La2ZnTiO6 [P21/c], holes by r2SCAN+SOC → largest ratio of power factor to scattering time at 300 K 19 ×10¹⁰ W/(m K² s), largest ratio of power factor to scattering time at 600 K 45 ×10¹⁰ W/(m K² s), largest ratio of power factor to scattering time at 900 K 56 ×10¹⁰ W/(m K² s)
tetragonal ZnAl₂GeN₄ [I-42m, No. 121], electrons by r2SCAN+SOC → highest power factor normalised by the relaxation time at 900 K with a Seebeck coefficient of magnitude no less than 100 microvolts per K 11 ×10¹⁰ W/(m K² s)